Calculated properties

NiPt [I4$_1$/amd] by r²SCAN => interband ε2 (3 eV) 12, interband ε2 (5 eV) 5.3
CaMgO2 [Pmmn] by HSE06 => computed band gap 6.0 eV
β-lutetium disilicate, +3% equibiaxial strain in (100), other strain components zero by r²SCAN => energy relative to the unstrained cell 22.81 meV/atom, mean in-plane stress, positive in tension 9.241 GPa
FeOCl [Pmmn] by r2SCAN+U+rVV10 => computed band gap 2.1 eV; vs lab value: band gap = 1.9 eV
Ni3PtAl4 [Pmmm] by HSE06 => density of states within about 0.2 eV of the Fermi level 0.237 states/eV per atom
B$_5$PAs$_3$Sb [R3m], (10-10)-plane biaxial strain: +3% by HSE06 => computed smallest direct gap 2.039 eV, energy relative to the unstrained cell 26.60 meV/atom, mean in-plane stress, positive in tension 9.657 GPa
Sc$_5$Ga [Cm] by r²SCAN => electrons per atom (filled shells, Sc 3d) 1.9, band centre from the Fermi level (filled shells, Sc 3d) -1.02 eV, electrons per atom (filled shells, Ga 4s) 1.3, band centre from the Fermi level (filled shells, Ga 4s) -6.23 eV, electrons per atom (filled shells, Ga 4p) 2.7, band centre from the Fermi level (filled shells, Ga 4p) -1.98 eV
K$_2$AuBi [Cmcm], Zn$_{Au}$, dopant: Zn, 25% by HSE06 => computed widest gap near the Fermi level 1.073 eV, computed gap between filled and empty levels 0.000 eV
Cs$_4$K$_2$SbAs [P-6m2] by r2SCAN+rVV10 shifted to the HSE06 gap => refractive index at long wavelengths 2.60, electronic permittivity 6.75, refractive index at 589 nm 2.12, birefringence at long wavelengths 0.068, birefringence at 589 nm 1.593, onset of direct absorption at 1 per μm 1.10 eV
Ra$_3$Te$_2$O$_9$ [P6$_3$/mmc] by HSE06 => computed least direct gap 4.33 eV
AuGaS$_2$ [I-42d] by PBEsol => volume 21 Å³ per atom
K1 Mn1 O2 [P2₁/m, monoclinic] by r2SCAN+U => electron density of states mass 2.7 m_e, effective density of conduction states at 300 K 1.1e+20 per cm³, distance to the next conduction band of its spin 0.04 eV, distance to the conduction bottom of the other spin 0.02 eV, hole mass 22 m_e, hole density of states mass 12 m_e
Er2SiO4S [Cmce] by r²SCAN (remark: 4f levels left out) => energy above hull 3 meV/atom, density 6.87 g/cm³; vs lab value: Er2SiO4S (orthorhombic): density = 6.742 g/cm³ (single crystal, from X-ray lattice parameters)
CaMgAg [I4mm] by PBEsol => lowest optical phonon at the zone centre (negative if imaginary) 121.4 cm⁻¹, resistivity from phonons at 300 K (in the basal plane) 13.31 μΩ cm, resistivity from phonons at 300 K (along c) 15.75 μΩ cm, electron-phonon coupling constant λ 0.306, electrons' mean free path at 300 K 10.62 nm
AgZnMn4Se8 [F-43m] by r²SCAN => site moments (Ag) -0.09 μB, site moments (Zn) 0.03 μB, site moments (Mn) 3.86 μB
LaSc$_3$Ag$_2$ [P4/mmm] by r²SCAN => mean Bader basin volume (La) 35.1 Å³, mean Bader basin volume (Sc) 15.5 Å³, mean Bader basin volume (Ag) 29.6 Å³
B2 rhodium aluminide [Pm-3m], (001)-plane biaxial strain: -1.5% by mBEEF => computed band gap 0.0 eV
monoclinic disilver dimolybdate [P2$_1$/c] by r²SCAN => bulk over shear modulus 3.65, longitudinal sound speed 3.95 km/s, transverse sound speed 1.77 km/s, mean sound speed 1.99 km/s, Debye temperature 249 K, minimum lattice thermal conductivity 0.74 W/(m K)
tin monocarbide [R3m] by r²SCAN => volume 16 Å³ per atom
Si$_3$Ge$_2$Sn [I-4m2] by PET-OMat-S (machine-learned potential) => volume 24 Å³ per atom
Nb3Sb on amorphous ZrO2 by r²SCAN (remark: a learned potential made the glass) => work function of the parted electrode 3.95 eV, unrelaxed work of separation 1.29 J/m²
Mg$_4$La$_2$ZnHg$_3$ [Amm2] by PBEsol => density of states within about 0.4 eV of the Fermi level 0.729 states/eV per atom, highest zone-centre vibration of the computed cell 267.8 cm⁻¹
AuHg$_2$GaTe$_4$ [I-42m] by PET-OMat-S (machine-learned potential) => volume 34 Å³ per atom
hexagonal trilithium phosphide [P6$_3$/mmc] by HSE06 with spin–orbit coupling => undoped conductivity over relaxation time (a, 900 K) 0.0031 ×10¹⁸ per Ω m s, undoped conductivity over relaxation time (c, 900 K) 0.0033 ×10¹⁸ per Ω m s
In$_3$GaAlAs$_5$ [Cm] by PET-OMat-S+D3(BJ) (machine-learned potential) => bulk modulus 59 GPa
CdSc$_2$O$_4$ [Pnma] by r²SCAN => shear modulus 63 GPa, Young's modulus 167 GPa
praseodymium oxysulphide [P-3m1], calculated at 300 K by r²SCAN => cubic forces at classical thermal displacements percent of harmonic 15, four phonon percent of heat carrying phonons scattering 4, tunnelling percent of conductivity 1
La5GaSe4 [I4/m] by r2SCAN+rVV10 => formation energy -2.0 eV per atom
HfTiMn [Imma] by r²SCAN => mean interband ε2 from 800 to 2500 nm 43
KBa$_2$PuO$_6$ [P2$_1$/c] by r2SCAN+U => magnetisation 0.066 T
C$_{10}$H$_{14}$O$_4$Pt [P-1], (001)-plane biaxial strain: -1% by r2SCAN0 => computed band gap 4.5 eV
KCu$_2$NbSe$_4$ [Ama2] by DD-r2SCANH with spin-orbit coupling => excess of the least direct gap over the band gap by DD-r2SCANH 0.00 eV